compound, space group, system, method, remark, result
cubic LiZnSb, -, -, DFT-PBEsol, -, wavenumber of the lowest-lying optical phonon at the Brillouin zone centre (negative if imaginary) 153.6 cm^-1; lattice thermal conductivity (κxx + κyy + κzz)/3 at room temperature 4.954 W m-1 K-1; direction-averaged lattice contribution to the thermal conductivity at room temperature with every element isotopically pure 5.030 W m-1 K-1
NiPtAuZn, #123, superlattice with 1/1 periodicity, DFT (LDA), doubtful: it includes the strain energy of another functional's geometry, formation enthalpy -0.20 eV per atom
Sr2Se3, #15, -, r²SCAN+rVV10, -, volume 28.2 A^3/atom
C12H12Cl6Cu2Zr, P21/m, -, r²SCAN+rVV10, -, me*[100] 1.7 m_e
Zn4AuP7, P1, close pair, DFT (r2SCAN), -, d_min(Au–Au) 2.912 Å
YbOCl, R-3m, -3% uniaxial strain along [11-20], HSE06+D3, -, volume 18.0 A^3/atom
Ca3Ag2, #127, -, DFT (r2SCAN), -, optical reflectivity R at 450 nm 67 %; optical reflectivity R at 550 nm 72 %; optical reflectivity R at 633 nm 76 %; optical reflectivity R at 650 nm 77 %
Y2CuAuO4, #187, -, DFT (r2SCAN), signs depend on the cell's orientation, r22 Pockels coefficient -0.21 pm/V